First-principles data

formula	symmetry	theory	result
CaCuSn	P4/nmm	LDA	unit cell volume (Z = 2) 129.7 Å³
Ra4Ba2Au3As3	P-3m1	r2SCAN+rVV10	unit cell volume 392.2 Å³; number of formula units Z 1
TiTa3C	P2/m	r2SCAN	unit cell volume (20 atoms) 308.8 Å³
o-silicon phosphide	-	PBEsol	unit cell volume 975.4 Å³; number of formula units Z 24; volume per atom 20.32 Å³
Sn2Te5	C2/m	r2SCAN	unit cell volume 450.2 Å³; number of formula units Z 2; volume per atom 32.16 Å³
CsKSnCl$_{6}$	F$\bar{4}$3m	PET-MAD-S 1.6 (machine-learned potential)	unit cell volume 1076 Å³; number of atoms in the cell 36; volume per atom 29.90 Å³
rutile TiO2	P42/mnm	SevenNet-l3i5 (machine-learned potential)	unit cell volume (6 atoms) 64.21 Å³
Zn$_{2}$Cd$_{3}$Te$_{5}$	I$\bar{4}$m2	PBEsol	unit cell volume 631.4 Å³; number of formula units Z 2
tetragonal potassium hexachlorostannate	-	MACE-MPA-0 (machine-learned potential)	unit cell volume (18 atoms) 546.6 Å³
Cr$_{2}$P$_{5}$O$_{16}$	P2/c	r2SCAN	unit cell volume (46 atoms) 616.4 Å³
Li2SrZn2Si2	R-3m	r2SCAN	unit cell volume (hexagonal axes) 387.9 Å³; number of atoms in the cell 21
TaSiC$_{2}$	R$\bar{3}$m	PBEsol	unit cell volume (hexagonal axes) 116.2 Å³; number of atoms in the cell 12
Cu$_{2}$CoSiO$_{5}$	C2/m	r2SCAN+U	unit cell volume (36 atoms) 411.1 Å³
Ga5NP2As2	R3m	PBE	unit cell volume (hexagonal axes) 604.3 Å³; number of formula units Z 3
KRb₂Cu₃P₂	R3̄m	r2SCAN	unit cell volume (hexagonal axes) 604.8 Å³; number of atoms in the cell 24; volume per atom 25.20 Å³
SrCd$_{2}$Bi$_{2}$	P$\bar{3}$m1	MACE-MPA-0 (machine-learned potential)	unit cell volume 165.7 Å³; number of atoms in the cell 5
Cu2CdSiTe4	C2	PBEsol+D3(BJ)	unit cell volume (Z = 2) 420.9 Å³
magnesium titanate	C2/m	rigid-ion Morse (force field)	unit cell volume 228.2 Å³; number of atoms in the cell 20; volume per atom 11.41 Å³
Ta7Co6	R-3m	PBE	unit cell volume (hexagonal axes) 559.5 Å³; number of formula units Z 3; volume per atom 14.35 Å³
CsCoC$_{4}$O$_{4}$	I$\bar{4}$	HSE06	unit cell volume (Z = 2) 400.9 Å³
PbCdSn$_{2}$Se$_{4}$	P2/m	r2SCAN	unit cell volume (Z = 1) 214.2 Å³; volume per atom 26.78 Å³
Ni2SnRuO6	P21/m	r2SCAN+U+rVV10	unit cell volume 631.8 Å³; number of formula units Z 6
AgZn$_{2}$BO$_{4}$	I$\bar{4}$2m	r2SCAN	unit cell volume 166.1 Å³; number of formula units Z 2
KYS$_{2}$	I4$_{1}$/amd	r2SCAN	unit cell volume (Z = 4) 403.8 Å³